Computed values

S4TeZn5 (#160); PET-OMAD-S+D3(BJ) (machine-learned potential); conventional cell volume (hexagonal axes, 30 atoms): 605.9 Å³
BiCr3S6 (#12); r2SCAN+rVV10; volume of the conventional unit cell (Z = 2): 410.4 Å³
Ge5Se2Sn3Te6 (#8); PET-OMat-S (machine-learned potential); cell volume: 935.0 Å³; number of formula units Z: 2; volume per atom: 29.22 Å³
delafossite PdCoO2 (R-3m); DFT-PBEsol; cell volume (hexagonal axes): 121.4 Å³; number of atoms in the cell: 12